Simulation summary

Ca5NbN5 (Cm) was studied in r2SCAN, where its VB1–VB2 splitting equals 0.00 eV.

a (110)-oriented tetragonal BaPdZnSb2 surface (P4/nmm) (slab thickness = 7.1 Å) was studied in r2SCAN, where its work function φ equals 3.8 eV.

Within r2SCAN, Ca6Rh2Pt (Immm) is found to have a DOS at the Fermi level (SOC included) of 0.57 per eV per atom and a cohesive energy with SOC of 3.55 eV per atom.

Within r2SCAN, orthorhombic Ti2Ru3Ge (Cmmm) is found to have a lightness (L*) of 80, a CIELAB red-green coordinate a* of 0.00, a CIELAB b* of -3 and a chroma in the CIE L*a*b* colour space of 3.

orthorhombic Mg5Sn2Ge2 (Cmce) was studied in r2SCAN, where its electric field gradient (EFG) V_zz at tin nuclei equals -19.6 ×10²¹ V/m², its asymmetry parameter η of the Sn EFG tensor equals 0.26, its electric field gradient (EFG) V_zz at germanium nuclei equals 7.30 ×10²¹ V/m², its asymmetry parameter η of the Ge EFG tensor equals 0.09, its Ge quadrupolar coupling magnitude equals 34.6 MHz and its highest-frequency Ge NQR line equals 5.76 MHz.

rhombohedral CsBi(SeO4)2 (R-3) was studied in r2SCAN, where its closest Se–O contact distance equals 1.62 Å, its closest Bi–O contact distance equals 2.35 Å and its closest Cs–O contact distance equals 3.21 Å.

Within r2SCAN, orthorhombic RbSm2CuS4 (Cmcm) (for T = 600 K) is found to have a 3rd-order/2nd-order force ratio in percent for thermal displacements with classical statistics of 29, a four-phonon scattering as a percentage of all scattering of heat-carrying phonons of 20 and a Wigner coherence term as a percentage of total κ_L of 16.

Within HSE06, triclinic Sr2AgOsO6 (P-1) is found to have a calculated band-gap energy of 0.2 eV.